* Sc₆GeTe₅ [C2/m]: r2SCAN+rVV10 density ρ 5.52 g/cm^3, energy relative to the most stable decomposition products 11 meV atom⁻¹, cohesive energy 4.80 eV per atom, electronic density of states at the Fermi level N(EF) 0.61 per eV per atom
* a-FeZrP (atomic ratio Fe:Zr:P = 68:20:12): r2SCAN (remark: a learned potential made the glass) density ρ 7.09 g/cm^3
* intermetallic Ta₄FeRu₃ [I4/mmm]: r2SCAN density ρ 14.5 g/cm^3
* barium niobium vanadium oxide Ba₃Nb₃₂VO₅₆ [P1]: r2SCAN density ρ 6.24 g/cm^3, energy relative to the most stable decomposition products 24 meV atom⁻¹, cohesive energy 6.80 eV per atom